Calculated properties

formula & symmetry & method & remark & total magnetic moment [μB/formula unit] \\
\hline
NpMnCd2O6 & R-3 & r2SCAN+U & - & 6.0 \\
PbSi2O5 & Pmn21 & r2SCAN+rVV10 & - & 0.00 \\
TiCoGe & P-62m & r2SCAN & - & 0.00 \\
CuBS2 & Pmc21 & r2SCAN & - & 0.00 \\
Th2GeSi & Cm & r2SCAN & - & 0.00 \\
AlSc2Y & Immm & r2SCAN & - & 0.00 \\
GaMnFe2 & Cmcm & r2SCAN & - & 8.2 \\
FeIr3Ga2 & P4/mmm & mBEEF & - & 4.27 \\
Ni3Sb2Se2 & P-3m1 & r2SCAN & - & 0.00 \\
lutetium monoxide (LuO) & P-3m1 & r2SCAN & - & 0.00 \\
silver tantalate (AgTaO3) & R-3c & HSE06 & - & 0.00 \\
CoNiKSe2 & C222 & r2SCAN+rVV10 & - & 0.00 \\
Ru4Ga3As3 & C222 & r2SCAN+rVV10 & - & 0.00 \\
PdNi3Co4Fe8 & Pmm2 & optB88-vdW & another spin order may be lower & 28.16 \\
TaFeCo4 & F-43m & PBEsol & another spin order may be lower & 6.29 \\
SnNiMn & P63/mmc & HSE06 & another spin order may be lower & 4.11 \\
NdPrTe2 & P-3m1 & r2SCAN+rVV10 & 4f moments left out & 0.00 \\
Ba2SrSi6 & P-3m1 & PBE & - & 0.00 \\
SnNi2Dy2 & Immm & r2SCAN & 4f moments left out & 0.00 \\
VZr2S6 & P-31m & r2SCAN+D3(BJ) & another spin order may be lower & 1.00 \\
Eu2O2Se & P-3m1 & r2SCAN & - & 12.01 \\
PdTiB & Cmcm & r2SCAN & - & 0.00 \\
V4BaRb2O12 & P4/mmm & r2SCAN & - & 0.00 \\
SnPt2Rb2 & P-3m1 & r2SCAN & - & 0.00 \\